sudburyite (PdSb) in P63/mmc, (10-11) surface, ending in Sb over Pd and, on the other side, ending in Pd over Sb
functional: r²SCAN
mean surface energy: 0.83 J/m²
mean tensile surface stress averaged over directions: 0.5 N/m

FeGeOSe in Pca2$_1$, orthorhombic
functional: HSE
calculated least direct gap: 2.33 eV

Zr$_2$Al in Cmcm, orthorhombic
functional: r²SCAN
absorption of a small sphere in water (400 to 700 nm): 14 μm²/μm³
absorption of a small sphere in water (700 to 1350 nm): 4.5 μm²/μm³

MnPd$_{15}$Zn$_4$ in P4/mmm, tetragonal
functional: r²SCAN
plasma frequency: 4.86 eV
rms Fermi velocity: 3.63 ×10⁵ m/s
resistivity times mean free path: 9.30 ×10⁻¹⁶ Ω m²
lowest plasma frequency: 4.53 eV
highest plasma frequency: 5.02 eV
resistivity times mean free path along best axis: 8.87 ×10⁻¹⁶ Ω m²

Sr3Mg4 in I4/mmm
functional: r²SCAN
plasma frequency: 4.32 eV
rms Fermi velocity: 5.99 ×10⁵ m/s
resistivity times mean free path: 17.3 ×10⁻¹⁶ Ω m²
lowest plasma frequency: 4.01 eV
highest plasma frequency: 4.47 eV
resistivity times mean free path along best axis: 17.0 ×10⁻¹⁶ Ω m²

LaGaN in R$\bar{3}$m, rhombohedral
functional: r²SCAN
formation energy: -1.18 eV per atom

Nb$_3$TeS in P2$_1$/m, monoclinic
functional: r²SCAN
mean Bader basin volume (Nb): 16.4 Å³
mean Bader basin volume (Te): 31.3 Å³
mean Bader basin volume (S): 20.8 Å³

NaMoF$_6$ in C2/m, monoclinic
functional: r2SCAN+U
mean Bader charge (Na): 0.92 e
mean Bader charge (Mo): 3.02 e
mean Bader charge (F): -0.66 e